crystal, space group, functional, result
cubic triniobium tin, -, GGA-PBE, unit cell volume 150.3 Å³; number of formula units Z 2; volume per atom 18.79 Å³
PtNiSe2, "R3m, No. 160", PBE+D3(BJ), "unit cell volume (hexagonal axes, Z = 3) 211.9 Å³"
BaAgGa3, Fmm2, GGA-PBEsol, unit cell volume 444.3 Å³; number of formula units Z 4
ordered Cd0.8Zn0.2Se, "Cm, No. 8", PET-OMAD-S (machine-learned potential), unit cell volume (20 atoms) 537.6 Å³